Simulation summary

Compound	Symmetry	Functional	Result
BaSr2Cu	Cmcm	r2SCAN+rVV10	average Bader volume of Ba 43.4 Å^3; average Bader volume of Sr 38.9 Å^3; average Bader volume of Cu 49.8 Å^3
SrCa8Ag2	C2/m	DFT (r2SCAN)	average Bader volume of Sr 35.3 Å^3; average Bader volume of Ca 32.6 Å^3; average Bader volume of Ag 64.2 Å^3
KB5O7(OH)2·H2O	P21/c	r2SCAN+rVV10	average Bader volume of K 19.3 Å^3; average Bader volume of H 1.6 Å^3; average Bader volume of B 1.4 Å^3; average Bader volume of O 16.1 Å^3
SrNiIn3	I4mm	DFT (r2SCAN)	average Bader volume of Sr 20.4 Å^3; average Bader volume of Ni 19.4 Å^3; average Bader volume of In 27.4 Å^3
CeMg2Rh3	P-3m1	DFT (r2SCAN)	average Bader volume of Ce 17.4 Å^3; average Bader volume of Mg 5.6 Å^3; average Bader volume of Rh 24.1 Å^3
millerite (nickel monosulfide)	-	DFT (r2SCAN)	average Bader volume of Ni 10.1 Å^3; average Bader volume of S 17.6 Å^3
YPS	Pnma	DFT (r2SCAN)	average Bader volume of Y 14.0 Å^3; average Bader volume of P 20.3 Å^3; average Bader volume of S 24.8 Å^3
Mn3Ni	P63/mmc	DFT (r2SCAN)	average Bader volume of Mn 12.5 Å^3; average Bader volume of Ni 14.3 Å^3
NbHPo2	R3m	r2SCAN+rVV10	average Bader volume of Nb 14.4 Å^3; average Bader volume of H 5.7 Å^3; average Bader volume of Po 34.0 Å^3
C6H5IO	P2_1/c	r2SCAN+rVV10	average Bader volume of C 11.3 Å^3; average Bader volume of H 6.3 Å^3; average Bader volume of O 15.2 Å^3; average Bader volume of I 28.3 Å^3
Ca2Pd3Ga9	C2/c	DFT (r2SCAN)	average Bader volume of Ca 13.2 Å^3; average Bader volume of Pd 20.3 Å^3; average Bader volume of Ga 17.0 Å^3
barium bismuthate	R3	DFT (r2SCAN)	average Bader volume of Ba 25.0 Å^3; average Bader volume of Bi 16.6 Å^3; average Bader volume of O 16.4 Å^3
erythrite (Co3(AsO4)2·8H2O)	-	r2SCAN+U+rVV10	average Bader volume of Co 9.2 Å^3; average Bader volume of H 1.7 Å^3; average Bader volume of As 7.5 Å^3; average Bader volume of O 14.7 Å^3
C18H12CuN2O2	P2_1/c	r2SCAN+rVV10	average Bader volume of N 11.9 Å^3; average Bader volume of H 6.5 Å^3; average Bader volume of Cu 11.5 Å^3; average Bader volume of C 10.1 Å^3; average Bader volume of O 14.9 Å^3
Rb2PtBr4	I4/mmm	r2SCAN+rVV10	average Bader volume of Rb 28.0 Å^3; average Bader volume of Pt 27.9 Å^3; average Bader volume of Br 37.6 Å^3
Mn3Pt	Pmmn	DFT (r2SCAN)	average Bader volume of Mn 12.1 Å^3; average Bader volume of Pt 22.2 Å^3
PuS2Cl2	C2/m	r2SCAN+rVV10	average Bader volume of Pu 17.9 Å^3; average Bader volume of S 27.0 Å^3; average Bader volume of Cl 29.4 Å^3
MoRuRhIr	Pmmm	DFT (r2SCAN)	average Bader volume of Mo 12.2 Å^3; average Bader volume of Ru 13.9 Å^3; average Bader volume of Rh 14.1 Å^3; average Bader volume of Ir 16.3 Å^3
Na2PbPuSe4	P2/m	r2SCAN+rVV10	average Bader volume of Na 9.9 Å^3; average Bader volume of Pb 24.9 Å^3; average Bader volume of Pu 20.4 Å^3; average Bader volume of Se 37.0 Å^3
BaCu5Ga2	Immm	DFT (r2SCAN)	average Bader volume of Ba 24.2 Å^3; average Bader volume of Cu 15.7 Å^3; average Bader volume of Ga 17.4 Å^3
Rb2AgLuCl6	Fm-3m	r2SCAN+rVV10	average Bader volume of Rb 30.3 Å^3; average Bader volume of Ag 18.1 Å^3; average Bader volume of Lu 12.9 Å^3; average Bader volume of Cl 32.3 Å^3
Mg3Zn5Ga2	C2/c	DFT (r2SCAN)	average Bader volume of Mg 7.5 Å^3; average Bader volume of Zn 21.1 Å^3; average Bader volume of Ga 22.1 Å^3
Ca2MgZn4Al3	P-4m2	DFT (r2SCAN)	average Bader volume of Ca 14.9 Å^3; average Bader volume of Mg 7.4 Å^3; average Bader volume of Zn 27.1 Å^3; average Bader volume of Al 18.3 Å^3
LaCuGe3	Cmmm	DFT (r2SCAN)	average Bader volume of La 22.1 Å^3; average Bader volume of Cu 14.3 Å^3; average Bader volume of Ge 21.4 Å^3
devitrite (Na2Ca3Si6O16)	-	DFT (r2SCAN)	average Bader volume of Na 9.1 Å^3; average Bader volume of Ca 12.7 Å^3; average Bader volume of Si 2.8 Å^3; average Bader volume of O 17.6 Å^3
U2ScB6C3	P6/mmm	DFT (r2SCAN)	average Bader volume of U 17.4 Å^3; average Bader volume of Sc 9.4 Å^3; average Bader volume of B 7.5 Å^3; average Bader volume of C 12.3 Å^3
Mg3Ga	P6_3/mmc	DFT (r2SCAN)	average Bader volume of Mg 9.5 Å^3; average Bader volume of Ga 51.5 Å^3
Ru4Rh2Pt3	C2/m	DFT (r2SCAN)	average Bader volume of Ru 13.2 Å^3; average Bader volume of Rh 13.5 Å^3; average Bader volume of Pt 15.8 Å^3
Mg5Bi	Cmmm	DFT (r2SCAN)	average Bader volume of Mg 17.6 Å^3; average Bader volume of Bi 53.8 Å^3
SrAg2Ga2	P4/nmm	DFT (r2SCAN)	average Bader volume of Sr 19.7 Å^3; average Bader volume of Ag 24.2 Å^3; average Bader volume of Ga 20.6 Å^3
SrAu9Al3	C2/m	DFT (r2SCAN)	average Bader volume of Sr 17.1 Å^3; average Bader volume of Au 22.3 Å^3; average Bader volume of Al 6.8 Å^3
A7 phosphorus	R-3m	r2SCAN+rVV10	average Bader volume of P 15.8 Å^3